Simulation summary

- RhCu2 (P-62m): MACE-MPA-0 (machine-learned potential) lowest optical phonon at the zone centre (negative if imaginary) -33.13 cm⁻¹